1. CaCeCuS4 in No. 11: hybrid DFT (HSE06) maximum absolute local magnetic moment on Ce (atomic-sphere integration) 0.76 μB
2. ordered In0.25Ga0.75N in No. 8: DFT (r2SCAN) hole Fröhlich mass 1.2 m_e, Fröhlich effective mass for electrons 0.14 m_e
3. ZrNCl, sheet: hybrid DFT (HSE06) ionization potential 7.2 eV
4. AuCuSn3 in No. 2: hybrid DFT (HSE06) density of states within about 0.2 eV of the Fermi energy 0.361 states/eV per atom